First-principles data

hexagonal MnCN$_2$ (manganese carbodiimide) (P6$_3$/mmc, hexagonal) | PBEsol, on the structure from HSE06, of the electrons alone, at long wavelengths | n$_{PBEsol}$: 2.673 | optical birefringence from the PBEsol functional: 1.214